Computed values

zirconium iridium silicide Zr<sub>4</sub>IrSi (P4/mcc) | r2SCAN | unit cell volume: 238.8 Å³ | number of atoms in the cell: 12